Simulation summary

- U2GeN2 [P-3m1, trigonal]: PBE magnetic moment 0.00 μB/formula unit
- Ge2H3ICl2 [P1, triclinic]: rev-vdW-DF2 magnetic moment 0.00 μB/formula unit
- Co5Pt6 [Immm, orthorhombic]: PBEsol (remark: another spin order may be lower) magnetic moment 11.45 μB/formula unit
- Ta2VSe4S2 [R3m, rhombohedral]: r2SCAN+rVV10 magnetic moment 2.62 μB/formula unit
- ZnAlSbTe [Pmm2, orthorhombic]: r2SCAN+rVV10 magnetic moment 0.00 μB/formula unit
- Bi3Nb12VO36 [P1, triclinic]: r2SCAN (remark: the magnetic order is undecided) magnetic moment 2.00 μB/formula unit
- AlCrO4F [C2/m, monoclinic]: r2SCAN+rVV10 magnetic moment 0.00 μB/formula unit
- Cs2NaAlAs2 [Ibam, orthorhombic]: r2SCAN+rVV10 magnetic moment 0.00 μB/formula unit